Computed values

Q: What does GGA-PBEsol give for Ga2AlAs3 (space group I-4m2)?
A: The volume of the unit cell is 273.3 Å³, the number of atoms in the cell is 12 and the volume per atom is 22.77 Å³.

Q: What does r2SCAN+rVV10 give for Mo$_{2}$Cs$_{3}$I$_{9}$ (space group P$\bar{3}$m1)?
A: The unit cell volume is 565.2 Å³ and the number of atoms in the cell is 14.

Q: What does r²SCAN give for Zr$_{32}$N$_{43}$ (space group C2/m)?
A: The unit cell volume is 2043 Å³, the number of atoms in the cell is 150 and the volume per atom is 13.62 Å³.

Task: estimate the GGA-PBEsol result for Hg$_{3}$CdS$_{4}$ (space group Pm$\bar{3}$m).
Answer: unit cell volume 162.0 Å³ and number of atoms in the cell 8

Task: estimate the r2SCAN+rVV10 result for ReTlNaCl$_{6}$ (space group P$\bar{3}$1c).
Answer: cell volume (18 atoms) 513.7 Å³ and volume per atom 28.54 Å³

Task: estimate the r²SCAN result for Sc4InBN6 (space group P3m1).
Answer: unit cell volume (Z = 1) 160.6 Å³

Task: estimate the r2SCANh result for FeAu(CO3)2 (space group P-1).
Answer: volume of the conventional unit cell (Z = 1) 118.5 Å³ and volume per atom 11.85 Å³

Task: estimate the r²SCAN result for Sr5MgO6 (space group C2/m).
Answer: unit-cell volume (24 atoms) 381.6 Å³

Task: estimate the r2SCAN+rVV10 result for SbAs$_{7}$ (space group P1).
Answer: cell volume V 198.1 Å³ and number of atoms in the cell 8

Task: estimate the r2SCAN+SOC result for In$_{4}$NAs$_{2}$P (space group P3m1).
Answer: unit cell volume 194.7 Å³, number of formula units Z 1 and volume per atom 24.34 Å³

Q: What does GGA-PBEsol give for In$_{2}$Te (space group Cmcm)?
A: The volume of the unit cell is 353.2 Å³ and the number of formula units Z is 4.

Q: What does r2SCAN+rVV10 give for Te$_{2}$Se (space group C2)?
A: The volume of the unit cell is 187.7 Å³ and the number of formula units Z is 2.

Task: estimate the PET-OMat-S (machine-learned potential) result for Al$_{4}$Ni$_{2}$CoRu (space group Pmm2).
Answer: volume of the unit cell (Z = 1) 98.81 Å³ and volume per atom 12.35 Å³

Task: estimate the RPBE result for wurtzite CdS.
Answer: unit cell volume 108.3 Å³, number of formula units Z 2 and volume per atom 27.07 Å³

Q: What does r²SCAN give for Ti2V2C3 (space group C2/m)?
A: The conventional cell volume (Z = 2) is 151.4 Å³.

Task: estimate the PET-MAD-S 1.6 (machine-learned potential) result for Y8C2BiPb3 (space group Amm2).
Answer: volume of the conventional unit cell 744.4 Å³, number of atoms in the cell 28 and volume per atom 26.58 Å³

Task: estimate the GGA-PBEsol result for GaIn$_{2}$As$_{2}$Sb (space group P3m1).
Answer: cell volume V 170.1 Å³, number of formula units Z 1 and volume per atom 28.34 Å³

Q: What does r²SCAN give for Cu$_{3}$PtMg$_{2}$ (space group R$\bar{3}$m)?
A: The conventional cell volume (hexagonal axes) is 263.7 Å³ and the number of atoms in the cell is 18.

Q: What does HSE give for Rh$_{2}$IrSi$_{2}$ (space group C2/m)?
A: The conventional cell volume is 137.4 Å³ and the number of atoms in the cell is 10.

Q: What does r²SCAN give for AgLuRb$_{2}$Cl$_{6}$ (space group Fm$\bar{3}$m)?
A: The cell volume is 1170 Å³ and the number of atoms in the cell is 40.

Q: What does PET-OMat-S (machine-learned potential) give for Ge$_{7}$C (space group Pmm2)?
A: The conventional cell volume is 163.5 Å³ and the number of atoms in the cell is 8.

Q: What does r²SCAN give for ZrNb3In2C2 (space group P3m1)?
A: The conventional cell volume (8 atoms) is 131.0 Å³ and the volume per atom is 16.37 Å³.

Q: What does SCAN give for Pb$_{2}$K$_{2}$Se$_{5}$ (space group C2/c)?
A: The volume of the unit cell (36 atoms) is 1090 Å³.

Q: What does rev-vdW-DF2 give for Zn$_{2}$SeTe (space group R3m)?
A: The unit cell volume (hexagonal axes, 12 atoms) is 311.8 Å³.

Task: estimate the DFT-LDA result for gamma-TiAl (space group P4/mmm).
Answer: volume of the unit cell 30.76 Å³, number of formula units Z 1 and volume per atom 15.38 Å³

Q: What does DFT-LDA give for SnAl$_{5}$ (space group Cmmm)?
A: The cell volume V is 211.3 Å³, the number of formula units Z is 2 and the volume per atom is 17.61 Å³.

Q: What does revPBE+D3 give for rock salt EuTe?
A: The unit-cell volume is 262.2 Å³, the number of formula units Z is 4 and the volume per atom is 32.78 Å³.

Task: estimate the r2SCAN+U result for Li8Mn3Sn4O15 (space group C2/m).
Answer: cell volume V 1226 Å³, number of atoms in the cell 120 and volume per atom 10.22 Å³

Task: estimate the GGA-PBEsol result for AgCuHgGeS4 (space group Ama2).
Answer: unit cell volume 677.5 Å³ and number of formula units Z 4

Q: What does r²SCAN give for Zn$_{3}$Cd$_{2}$Mg$_{3}$Se$_{8}$ (space group Cmm2)?
A: The unit cell volume is 814.7 Å³ and the number of atoms in the cell is 32.

Task: estimate the HSE result for ZnSrGe$_{2}$O$_{6}$ (space group R$\bar{3}$).
Answer: unit-cell volume (hexagonal axes, Z = 3) 396.2 Å³

Q: What does AM05 give for PbSi3C3Sn (space group Pm)?
A: The cell volume (Z = 1) is 125.6 Å³ and the volume per atom is 15.70 Å³.